Crystal & Symmetry & Case & Method & Net magnetic moment [μB/atom] \\
\hline
orthorhombic RbIrWO$_{6}$ & Imma & - & DFT-r2SCAN & 0.00 \\
Fe2CrCSn & P4/mmm & +2% biaxial strain in the (001) plane & DFT-HSE06 & 1.42 \\
monoclinic AgMn$_{2}$SnCl$_{8}$ & P2/m & - & r2SCAN+U & 0.75 \\
trigonal Li$_{7}$CdMn$_{6}$S$_{7}$Br$_{7}$ & P3 & - & r2SCANh & 0.00 \\
MnFe$_{3}$PtPd & - & (110)-oriented slab, about 8 Å thick (on the ordered crystal's own axes), with Cr for the outermost Mn & DFT-r2SCAN & 2.27 \\
ZnInGaP4H4 & Pc & - & DFT-HSE06 & 0.00 \\
hexagonal YRh$_{2}$Si & P6$_{3}$/mmc & - & r2SCAN+rVV10 & 0.00 \\
monoclinic Rb$_{2}$PuI$_{4}$Cl$_{2}$ & C2/m & - & r2SCAN+U & 0.00 \\